Computed values

LDA run on Zr2GeAsTe2 (space group P-4m2) finished: volume of the conventional unit cell = 126.2 Å³, number of atoms in the cell = 6
r2SCAN run on rhombohedral In₄PBiSb₂ (space group R3m, rhombohedral) finished: volume of the conventional unit cell (hexagonal axes, Z = 3) = 804.7 Å³, volume per atom = 33.53 Å³
LDA+U run on rhombohedral InGaZnO₄ (space group R3m, rhombohedral) finished: volume of the conventional unit cell (hexagonal axes, 21 atoms) = 237.7 Å³
r2SCAN run on WSb2O6 (space group P21/c) finished: unit-cell volume = 513.7 Å³, number of formula units Z = 4
PBE+D3(BJ) run on tetragonal LuScO₂Br₂ (space group P4mm, tetragonal) finished: conventional cell volume (6 atoms) = 111.4 Å³
r2SCAN+U run on monoclinic MgCrSi₂O₆ (space group C2/c, monoclinic) finished: cell volume V = 425.6 Å³, number of atoms in the cell = 40, volume per atom = 10.64 Å³
PET-OMat-S (machine-learned potential) run on rhombohedral Mg₄Hg₄S₅Se₃ (space group R3m, rhombohedral) finished: volume of the conventional unit cell (hexagonal axes) = 1267 Å³, number of formula units Z = 3
PBEsol run on MoCu (space group P4/mmm) finished: volume of the unit cell (2 atoms) = 26.68 Å³
r2SCAN run on Mg7O6F2 (space group P-3m1) finished: conventional cell volume = 147.4 Å³, number of atoms in the cell = 15
PBE+U run on Gd3Os2Ge3 (space group Cmcm) finished: unit cell volume (Z = 4) = 667.5 Å³
r2SCAN+D3(BJ) run on monoclinic C₂H₄P₄ (space group Cc, monoclinic) finished: cell volume (40 atoms) = 648.3 Å³
HSE06 run on α-cristobalite GeO₂ (space group P4₁2₁2, tetragonal) finished: cell volume (12 atoms) = 187.3 Å³, volume per atom = 15.61 Å³